Ba2In2Sn2As [C2/m, no. 12] was studied in r2SCAN, where its product of resistivity and electron mean free path along the least favourable axis equals 336 ×10⁻¹⁶ Ω m².
PtBi2Te [R-3m, no. 166] was studied in r2SCAN+rVV10, where its product of resistivity and electron mean free path along the least favourable axis equals 10.7 ×10⁻¹⁶ Ω m².
Ba2RuCuGa6 [R-3m, no. 166] was studied in r2SCAN, where its product of resistivity and electron mean free path along the least favourable axis equals 37.0 ×10⁻¹⁶ Ω m².
YMg2Rh2 [P4/mbm, no. 127] was studied in r2SCAN, where its product of resistivity and electron mean free path along the least favourable axis equals 28.5 ×10⁻¹⁶ Ω m².
Sc2PdZn6 [C2/m, no. 12] was studied in r2SCAN, where its product of resistivity and electron mean free path along the least favourable axis equals 20.8 ×10⁻¹⁶ Ω m².
Within r2SCAN, Hf3VFe8 [R3m, no. 160] is found to have a product of resistivity and electron mean free path along the least favourable axis of 19.8 ×10⁻¹⁶ Ω m² and a transport spin polarization of 52 %.
Hf2Ta4Ga3C3 [C2/c, no. 15] was studied in r2SCAN, where its product of resistivity and electron mean free path along the least favourable axis equals 37.0 ×10⁻¹⁶ Ω m².
Within r2SCAN, NaAuGa3 [I4mm, no. 107] is found to have a product of resistivity and electron mean free path along the least favourable axis of 11.4 ×10⁻¹⁶ Ω m².
Ag5GaSn [C2/c, no. 15] was studied in r2SCAN, where its product of resistivity and electron mean free path along the least favourable axis equals 18.5 ×10⁻¹⁶ Ω m².
ordered LaSe0.25S0.75 [Cmmm, no. 65] was studied in r2SCAN+rVV10, where its product of resistivity and electron mean free path along the least favourable axis equals 20.9 ×10⁻¹⁶ Ω m².
Mg2RuZn3 [R-3m] was studied in r2SCAN, where its product of resistivity and electron mean free path along the least favourable axis equals 20.7 ×10⁻¹⁶ Ω m².
ordered LaIn1.5Ga0.5 [Pmm2, no. 25] was studied in r2SCAN, where its product of resistivity and electron mean free path along the least favourable axis equals 29.3 ×10⁻¹⁶ Ω m².